{"formula": "Ir1 Rh1 Zn6", "sg": "Pmm2", "xc": "r²SCAN", "states at Fermi level with spin-orbit coupling [per eV per atom]": 0.36, "cohesive energy with spin-orbit coupling [eV/atom]": 2.87}
{"formula": "Br5 Li1 Rb2 Tl1", "sg": "Cmc2_1", "xc": "r2SCAN+rVV10", "mean Bader basin volume (Rb) [Å³]": 28.0, "mean Bader basin volume (Li) [Å³]": 4.1, "mean Bader basin volume (Tl) [Å³]": 25.2, "mean Bader basin volume (Br) [Å³]": 41.7}
{"formula": "Ag1 F6 Mg2 Rb1", "sg": "P4/mmm", "xc": "HSE", "calculated least direct gap [eV]": 5.57, "calculated band gap with spin-orbit coupling [eV]": 5.23, "calculated least direct gap with spin-orbit coupling [eV]": 5.39}
{"formula": "CsSrF3", "sg": "Pm-3m", "xc": "r²SCAN", "bulk over shear modulus": 2.05, "longitudinal sound speed [km/s]": 4.17, "transverse sound speed [km/s]": 2.27, "mean sound speed [km/s]": 2.53, "Debye temperature [K]": 271, "minimum lattice thermal conductivity [W/(m K)]": 0.62}